DFT results

S_{Se} in orthorhombic Co1 P1 Se1 (#61) (Δμ at the growth limit of lowest defect ΔH_f) was studied in r²SCAN with HSE06 band edges, where its defect formation energy ΔH_D,q (q = 0, E_F = E_V) equals 0.16 eV.
Within DFT (PBEsol), Zr_{Hf} (site 2 of 3) in trigonal C6 Hf3 Nb1 Ta2 (#156) (1/9 substitution) is found to have a substitution energy of 0.2 eV.
the amorphous Sm0.9Si0.1O1.55/4H-SiC interface was studied in dielectric-dependent PBE0 (remark: a learned potential made the glass; 4f levels left out), where its theoretical electronic band gap of the insulating layer equals 5.496 eV.
tetragonal Rb1 Te4 Tm1 (#125) was studied in r²SCAN+rVV10, where its m_e* equals 0.63 mₑ.
Within r2SCAN meta-GGA, TiRhPdAl (I-4m2) is found to have a theoretical electronic band gap of 0.0 eV.
The (11-20) surface of NiAs-type BaO (P63/mmc) (11.2 Å film) was studied in rigid-ion Morse (force field), where its specific surface energy equals 1.0 J/m^2.
HfSnSe4 (C2/m) was studied in r2SCAN meta-GGA (remark: doubtful: it includes the strain energy of another functional's geometry), where its formation energy from the elements equals -0.9 eV atom⁻¹.
The (121) face of tetragonal Cs4 I5 In1 (#79) was studied in r²SCAN+rVV10, where its specific surface energy equals 0.2 J/m^2.
Within r²SCAN+rVV10, monoclinic Cs2 La2 Pa1 S6 (#12) is found to have a cell volume per atom of 34 Å3/atom.
Within r2SCAN meta-GGA, rhombohedral ordered Sn0.125Si0.875C (#160) (+2% biaxial strain parallel to (0001)) is found to have a harmonic average of the effective mass of holes over crystal directions of 0.618 mₑ, a strain energy E_s of 14.47 meV per atom and a ⟨σ_∥⟩ (tension positive) of 10.24 GPa.
orthorhombic Li1 Nd1 Sn2 (#63) was studied in r2SCAN meta-GGA (remark: 4f levels left out), where its theoretical electronic band gap equals 0.0 eV.
Within HSE06 hybrid DFT, O_{N} in amorphous silicon-nitrogen-oxygen (36.4 at.% Si, 18.2 at.% N and 45.5 at.% O) (remark: this method missed its lab check in oxides; a learned potential made the glass; HSE06 spreads holes too much in silica) is found to have a standard deviation of the vertical 0 → +1 trap level above the valence band edge, taken over sites of 0.50 eV.
monoclinic Cl5 Mn1 Rb1 Zn1 (#15) was studied in r²SCAN+U+rVV10, where its number of electrons in occupied 4p states per Rb atom equals 6.0, its rubidium 4p band centre (filled states only, valence band top at zero) equals -8.88 eV, its number of electrons in occupied 3d states per Zn atom equals 10, its zinc 3d band centre (filled states only, valence band top at zero) equals -5.56 eV, its number of electrons in occupied 3d states per Mn atom equals 5.2 and its manganese 3d band centre (filled states only, valence band top at zero) equals -2.66 eV.
rhombohedral ordered Mg0.5Zn0.5Te (#160) was studied in r²SCAN+rVV10, where its formation energy from the elements equals -0.8 eV atom⁻¹.
Within r2SCAN meta-GGA, orthorhombic B2 La3 N4 (#71) is found to have an interband imaginary permittivity ε″ at 3 eV of 4.0 and an interband imaginary permittivity ε″ at 5 eV of 5.7.
Measurements on unstrained Rh2 Si2 U1 (ThCr2Si2 type, I4/mmm) find an ordered moment of 1.95 μB (for U). Within r2SCAN meta-GGA, orthorhombic Rh2 Si2 U1 (#69) (+2.25% biaxial (110) strain at constant perpendicular cell length) is found to have a density of states N(E) averaged over approximately E_F ± 0.4 eV of 0.593 states/eV per atom and a maximum site-projected spin moment of 2.344 Bohr magnetons.
Within r²SCAN+U, Sr5Cr3O12F (P21) is found to have an electron density-of-states effective mass of 4.2 mₑ, a 300 K effective density of conduction-band states N_C of 2.2e+20 cm⁻³, a CB1–CB2 separation within the CBM spin channel of 0.00 eV, a ΔE from CBM to opposite-spin CBM of 0.88 eV, a hole mass of 37 mₑ and a m*_DOS,h of 15 mₑ.
orthorhombic Fe1 Nd1 Ru1 (#74) was studied in r2SCAN meta-GGA (remark: 4f moments left out; the magnetic order is undecided), where its magnetic moment per atom equals 1.0 μB/atom.
tetragonal Cs1 In1 O2 (#122) was studied in r²SCAN+rVV10, where its formation energy from the elements equals -1.7 eV atom⁻¹.
Within r2SCAN meta-GGA, hexagonal Co3 Cu1 Hf2 (#194) is found to have a cell volume per atom of 14 Å3/atom.
orthorhombic CsMgH3 was studied in r2SCAN meta-GGA, where its m_e* equals 0.56 mₑ.
orthorhombic Fe1 Hf4 Ru3 (#47) was studied in r2SCAN meta-GGA, where its 44 component of the elastic stiffness tensor in Voigt notation equals 137 GPa, its 55 component of the elastic stiffness tensor in Voigt notation equals 83.2 GPa and its 66 component of the elastic stiffness tensor in Voigt notation equals 83.4 GPa.
cubic Be4 Mn1 Ru1 (#216) was studied in r2SCAN meta-GGA, where its electron count per formula unit in the interstitial region equals 3.25.
monoclinic As4 Ni1 Pd5 (#12) was studied in r2SCAN meta-GGA, where its C_abs/V of a small sphere in water (400–700 nm) equals 20 μm²/μm³ and its C_abs/V of a small sphere in water (700–1350 nm) equals 4.1 μm²/μm³.